Computed values

With r²SCAN, we obtain for monoclinic Ba5Rh2Zn5 in #12 (remark: metallic, and in good metals electrons carry most of the heat) a bulk-to-shear modulus ratio of 2.08, a P-wave velocity V_P of 2.73 km s⁻¹, a transverse acoustic velocity of 1.48 km s⁻¹, a mean sound velocity v_m of 1.65 km s⁻¹, a Debye temperature θ_D of 156 K and a κ_L,min of 0.32 W m⁻¹ K⁻¹.
Calculations on tetragonal Ti3Ta2NbRu6 in #99 with r²SCAN yield an electronic density of states near the Fermi level (within about 0.4 eV) of 0.986 states/eV per atom.
Calculations on tetragonal MnPa4O10 in #87 with r²SCAN yield a shear elastic modulus of 76.8 GPa, an elastic modulus of 204 GPa, a Poisson's ratio of 0.33, a density of 9.71 g/cm³, a bulk modulus B of 196 GPa and a universal anisotropy index A^U of 1.2.
With r²SCAN, we obtain for trigonal CsKHgF6 in #156 an electron effective mass of 12.00 m_0.
With GGA-PBEsol, we obtain for rhombohedral Rb3RhF6 in #148 a calculated band gap of 2.1 eV.
Calculations on a neutral missing Si atom (VSi) (site 2 of 3) in tetragonal Zr2CoPt3Si4 in #115 (40-atom cell, from the pure elements) with MACE-MPA-0 (machine-learned potential) yield a defect formation enthalpy ΔH_f of 0.9 eV.
With r2SCAN+rVV10, we obtain for trigonal SnSb2Te3 in #164 a per-atom electron population of the occupied Sn(5s) states of 1.7, a DOS-weighted average of E − E_F over occupied Sn 5s states of -6.46 eV, a per-atom electron population of the occupied Sn(5p) states of 2.1, a per-atom electron population of the occupied Sb(5s) states of 1.9, a DOS-weighted average of E − E_F over occupied Sb 5s states of -8.96 eV and a per-atom electron population of the occupied Sb(5p) states of 2.9.
With rev-vdW-DF2, we obtain for hexagonal N in #194 (at 1.5 GPa) a median energy of optical transitions of 10.71 eV.
Calculations on monoclinic Ca2MnHfO6 in #14 with r2SCAN+U yield an EFG V_zz (Ca) of -2.19 ×10²¹ V/m², a Ca quadrupolar asymmetry parameter η_Q of 0.33, a magnitude of the Ca quadrupole coupling constant of 2.16 MHz, a frequency of the uppermost Ca NQR line of 0.459 MHz, an EFG V_zz (Mn) of -0.29 ×10²¹ V/m² and a Mn quadrupolar asymmetry parameter η_Q of 0.82.
With r²SCAN, we obtain for rhombohedral K2Zn3AlF12 in #166 a shortest Al–F distance of 1.80 Å, a shortest Zn–F distance of 1.95 Å and a shortest K–F distance of 2.87 Å.
Calculations on PbPaVO5 in C2/c with r²SCAN yield a shortest V–O distance of 1.88 Å, a shortest Pa–O distance of 2.15 Å and a shortest Pb–O distance of 2.41 Å.
With HSE, we obtain for mobile electrons in triclinic Ca2Bi2O5 in #2 a thermopower S with 1e+18 carriers/cm³ at 600 K of -670 μV/K, a thermopower S with 1e+19 carriers/cm³ at 600 K of -472 μV/K, a thermopower S with 1e+20 carriers/cm³ at 600 K of -272 μV/K and a thermopower S with 1e+21 carriers/cm³ at 600 K of -54 μV/K.
Calculations on trigonal CsNaSeCl6 in #149 with r2SCAN+rVV10 yield a calculated band gap of 3.3 eV.
With r2SCAN+rVV10, we obtain for tetragonal Ga4SnSb2Te in #121 a shear elastic modulus of 30.5 GPa, an elastic modulus of 76.3 GPa, a Poisson's ratio of 0.25, a density of 5.51 g/cm³, a bulk modulus B of 50.9 GPa and a universal anisotropy index A^U of 0.46.
Calculations on SrCa2 in Pmmn with r²SCAN yield a density of 1.95 g/cm³.
With r2SCAN+U, we obtain for trigonal CsMnPuF6 in #149 an average volume of cesium atoms by Bader partitioning of 38.6 Å3, an average volume of manganese atoms by Bader partitioning of 10.3 Å3, an average volume of plutonium atoms by Bader partitioning of 20.1 Å3 and an average volume of fluorine atoms by Bader partitioning of 18.0 Å3.
Calculations on tetragonal YZnSbO in #129 with r²SCAN yield an average volume per atom of 20 A^3/atom.
Calculations on amorphous Sn80Ge14Zn6 oxide with r2SCAN+rVV10 (remark: a learned potential made the glass) yield a density of 6.14 g/cm³.
With r2SCAN+rVV10 with HSE06 band edges, we obtain for a missing Bi atom (VBi) in trigonal Bi4GeTe7 in #164 (site 2d at 1/3 2/3 0.15, in the growth that favours it most) a formation energy with the Fermi level at midgap of 0.31 eV.
Calculations on TiSi(110) grown on TiCoSb(110) with r2SCAN+rVV10 (remark: this method failed a lab check: work of separation) yield an interfacial work of separation of 2.65 J/m^2.
Calculations on trigonal W3S2Se2Te2 in #156 (at 1 GPa) with TASK yield an orientationally averaged effective hole mass (harmonic average) of 0.967 m_0.
With r²SCAN, we obtain for the (0 0 1) surface plane of monoclinic Ba2InIrO6 in #12 (top layer half a plane of In, then BaO and, on the other side, top layer half a plane of In, then O) a surface energy averaged over both terminations of 0.96 J/m^2 and a mean surface stress (f_xx + f_yy)/2 (tension positive) of 1.3 N/m.
Calculations on rhombohedral In2Al3Sb4As in #160 with r²SCAN yield a frequency of the lowest Γ-point optical mode (negative values denote imaginary frequencies) of 30.27 cm-1.
With r2SCAN+rVV10, we obtain for orthorhombic Cs2Bi3 in #69 a calculated SOC-corrected band gap of 0.00 eV.